Crystal	Symmetry	System	Functional	Remark	Result
BaH2TeO2F4	Pmn2_1	-	DFT-r2SCAN	without LO-TO splitting	highest-frequency Γ mode without LO–TO splitting 3545 cm-1
LaRh2Cu4	I4/mmm	-	r²SCAN + SOC	-	orbital moment per La atom (M ∥ a) -0.001 Bohr magnetons
vanadium nitride (100) [Fm-3m] deposited on lead bromide (100) [Pnma]	-	-	r²SCAN+rVV10	-	shortest interfacial contact distance 2.62 Å; interfacial dipole shift -1.43 eV
SrMgNiH4	P2_13	-	DFT-r2SCAN	-	energy offset between the first and second valence bands 0.00 eV
C19H15N3O2	P-1	-	r²SCAN+rVV10	-	electron effective mass m* 4.90 m_e
Sr5Bi3F	I4/mcm	-	r²SCAN+rVV10	-	energy offset between the first and second valence bands 0.00 eV
AgN3O4	Pbca	-	r²SCAN shifted to the HSE06 gap	-	direct-transition absorption onset at α = 1 × 10⁴ cm⁻¹ 3.56 eV; calculated optical absorption onset relative to Eg 0.10 eV; direct-transition absorption onset at α = 10 × 10⁴ cm⁻¹ 3.85 eV; 589 nm absorption coefficient due to k-conserving transitions 0.00 per μm; photovoltaic efficiency limit of a 0.5 μm film from direct optical transitions 1.0 %
HfPdSb	Pnma	-	DFT-r2SCAN	-	Sb 5p orbital occupancy per atom 3.6; occupied Sb 5p band centre relative to EF -4.58 eV
LiSnI3(1 5 0)	Cmc2_1	-	DFT-r2SCAN	-	E_surf 0.10 J m⁻²
NaLiMgO2	P3m1	-	r²SCAN shifted to the HSE06 gap	-	n(E ⊥ c) at 589 nm 1.62; refractive index along the c axis at 589 nm 1.67
GaAl4Sb5	Cm	-	OFR2	-	atomic volume 28.9 Å3/atom
Ti6BP2	P-62m	-	DFT-r2SCAN	-	B0 170 GPa
Ba3Y3MgSe8	R-3m	-	r²SCAN+rVV10	-	imaginary part of the interband dielectric function at 0.5 eV 1.5; imaginary part of the interband dielectric function at 0.75 eV 0.22; imaginary part of the interband dielectric function at 1 eV 0.07; imaginary part of the interband dielectric function at 1.25 eV 0.16; imaginary part of the interband dielectric function at 1.5 eV 0.77; imaginary part of the interband dielectric function at 2 eV 0.20
Y2NiSb	Pnma	-	DFT-r2SCAN	-	Ni–Ni nearest-neighbor distance 2.48 Å; nearest-neighbour Ni–Sb distance 2.60 Å; nearest-neighbour Y–Ni distance 2.70 Å
CrPaZrO6	P-31c	-	r²SCAN+U	-	effective density of states in the valence band at room temperature 2.2e+20 cm^-3; valence-band separation Ev1 − Ev2 within the VBM spin channel 0.17 eV; E_VBM − E_VBM(opposite spin) 0.31 eV
Zr4NiGaN2	P-6m2	+0.75% (0001) biaxial strain	DFT-r2SCAN	-	lattice parameter along the a axis 3.287 Å; c-axis lattice parameter 13.32 Å; ρ 6.950 g/cm³; average nearest-neighbour interatomic distance 2.413 Å; d_min(Ni–first shell) 2.667 Å; longest Ni–neighbour distance in the first coordination sphere 2.667 Å